First-principles data

According to G0W0 from r²SCAN, with spin-orbit coupling where it matters, averaged at 300 K, over all directions, B-niobia has an average electron effective mass me* from G0W0 of 1.25 m_0.

According to r2SCAN, the BaGe2F6(110) surface (#15) (outermost layer F, subsurface Ba) has an outward displacement of the outermost F atoms relative to the slab centre of 0.03 Å.

According to r²SCAN+rVV10, FeRh(110) (Pm-3m) on PbSe(110) (Fm-3m) has a smallest cross-interface atomic separation of 2.42 Å.

According to HSE06, cubic perovskite barium metasilicate has a calculated VBM–CBM gap of 3.3 eV.

At the PBEsol level, ZrTiVN3 (#149) shows a near-Fermi-level density of states (DOS, window half-width ≈ 0.4 eV) of 0.460 states/eV per atom, a spin polarisation near the Fermi level of 11.65 %, a G_VRH of 160.6 GPa, a VRH-averaged elastic modulus E of 401.3 GPa, an elastic constant C11 of 451.9 GPa and an elastic constant C12 of 117.8 GPa.

According to r²SCAN with HSE06 band edges, PdSi on Si(110), with segregated W (remark: this method failed its lab check) has a φBn of 0.60 eV and a φBp of 0.52 eV.

According to r2SCAN, NaLa2SbO6 (#148) has a formation energy per atom of -2.8 eV per atom.

According to r2SCAN, tetragonal strontium hafnium oxide (#140) (+3% biaxial strain in (001), no Poisson relaxation) (remark: without LO-TO splitting) has a highest-frequency Γ mode without LO–TO splitting of 790 1/cm.

According to HSE06, ε-dititanium nitride (#136) (+3% shear deformation between [110] and [001]) has a near-Fermi-level density of states (DOS, window half-width ≈ 0.2 eV) of 0.355 states/eV per atom, a strain energy Es of 5.740 meV per atom and a shear stress σs of 5.046 GPa.

According to r2SCAN, Zr8C2O (#12) has a mean ε2 over 800–2500 nm (interband only, no Drude term) of 35.

According to r2SCAN, TbMn2Ge2 (#139) has a G-modulus of 52.5 GPa, a Young's modulus of 131 GPa, a Poisson ratio (ν) of 0.25, a density of 7.59 g/cm3, a bulk modulus −V(∂P/∂V) of 86.0 GPa and a universal elastic anisotropy (AU) of 0.00.

According to PBEsol, AlPTeSe3 (#1) has a lowest Γ-point phonon frequency excluding acoustic modes (imaginary reported as negative) of 47.89 1/cm.

At the PBEsol level, Cu2HgSiSeS2Te (#8) (uniaxially strained by -0.5% along [100]) shows a lowest Γ-point phonon frequency excluding acoustic modes (imaginary reported as negative) of 25.66 1/cm.

At the r2SCAN level, Ti3S (#63) shows a V/N of 15 Å³ per atom.

According to r²SCAN+U, Fe13O15 (#2) has a second-order elastic constant C45 of -0.1 GPa, a second-order elastic constant C46 of -3.1 GPa and a second-order elastic constant C56 of -1.0 GPa.

At the r2SCAN level, PbIn2O5 (#63) shows an electric field gradient (EFG) Vzz at lead nuclei of 20.7 ×10²¹ V/m², a lead electric field gradient (EFG) asymmetry parameter of 0.43, an electric field gradient (EFG) Vzz at indium nuclei of 2.87 ×10²¹ V/m², an indium electric field gradient (EFG) asymmetry parameter of 0.47, a magnitude of the In quadrupole coupling constant of 53.5 MHz and a frequency of the uppermost In NQR line of 8.76 MHz.

At the r2SCAN level, CaMgO2 (Pmmn) shows a density of states effective mass for electrons of 1.6 m_0, an effective conduction band density of states (300 K) of 5.1e+19 cm^-3, a CB1–CB2 separation of 0.00 eV, a hole effective mass mh* of 1.6 m_0, a hole DOS effective mass of 2.1 m_0 and a Nv at room temperature of 7.5e+19 cm^-3.

At the r²SCAN+rVV10 with HSE06 band edges level, LiBr(110) (Fm-3m) deposited on CaP(10-10) (P-62m), lattice match 2 shows a valence band discontinuity ΔEv (positive if higher in the film) of -2.76 eV and a conduction band discontinuity ΔEc (positive if higher in the film) of 2.34 eV.

According to r2SCAN, LiFe3Ir4 (#123) has a maximum on-site magnetic moment of 3.38 Bohr magnetons, a magnetisation μ0M of 0.00 T, an abs(P(EF)) of 0.00 % and a ferromagnetic stabilization energy relative to the lowest competing magnetic order of -39 meV per magnetic atom.

At the r²SCAN+rVV10 level, CsDy(C2O4)(SO4)·H2O (P21/c) shows a G-modulus of 21.2 GPa, a Young's modulus of 54.2 GPa, a Poisson ratio (ν) of 0.28, a density of 3.96 g/cm3, a bulk modulus −V(∂P/∂V) of 39.3 GPa and a universal elastic anisotropy (AU) of 0.55.

According to r²SCAN+rVV10, Cs5H3At2 (#12) has a V/N of 43 Å³ per atom.

According to PBEsol, Sc4AgZn (P4/mmm) has a lowest Γ-point phonon frequency excluding acoustic modes (imaginary reported as negative) of 77.84 1/cm, a phonon-limited basal-plane resistivity at room temperature of 92.65 μΩ·cm, a 300 K lattice-scattering resistivity along c of 142.0 μΩ·cm, a λe-ph of 0.650 and an average distance an electron travels between collisions at room temperature of 1.608 nm.

At the r2SCAN level, Sc3GaN (Pm-3m) shows a pressure derivative of the highest mode frequency of 8.3 cm-1/GPa, a −∂ln ν/∂ln V for the topmost phonon mode of 1.85, a minimum mode Grüneisen parameter for frequencies at or above 50 cm-1 of 0.8 and a K of 119 GPa.

According to r2SCAN, YMg6Ag4 (#187) has an Y 4d contribution to N(EF) in states per eV per Y atom of 1.76 and an Ag 4d contribution to N(EF) in states per eV per Ag atom of 0.035.

According to r2SCAN, Dy3InS6 (#58) has a V/N of 21 Å³ per atom.

At the r2SCAN level, SrPd4Pt2 (#139) shows a density of states at the Fermi level of 1.04 per eV per atom.

According to r²SCAN+U, SrCaMnTiO6 (#99) has an electron effective mass in the ab plane of 0.28 m_0.

At the PBEsol level, Li7TaO6 (#146) (biaxially strained by +1.2% in the (0001) plane) shows a V/N of 9 Å³ per atom.

At the r2SCAN level, Co6RhPt (#187) (remark: metallic, and in good metals electrons carry most of the heat) shows a ratio of bulk modulus to shear modulus of 2.76, a compressional wave velocity of 5.45 km s⁻¹, a sound velocity vT (shear mode) of 2.69 km s⁻¹, a Debye velocity of 3.02 km s⁻¹, a Debye characteristic temperature of 395 K and a minimum lattice thermal conductivity κ_min of 1.2 W/mK.

At the r²SCAN + SOC level, tungsten dinitride (#227) shows a spin-orbit-induced spin splitting in the valence band of 0.00 meV, a coefficient α of the SOC-induced valence-band spin splitting of 0.00 eV Å, an energy separation of the spin-split conduction bands of 0.00 meV and a conduction-band spin-splitting constant α of 0.00 eV Å.

At the PBEsol level, GaAsS4 (#82) (remark: without LO-TO splitting) shows a highest-frequency Γ mode without LO–TO splitting of 400 1/cm.

At the r²SCAN+U level, nickel(II) metaphosphate (#15) (remark: without LO-TO splitting) shows a highest-frequency Γ mode without LO–TO splitting of 1267 1/cm.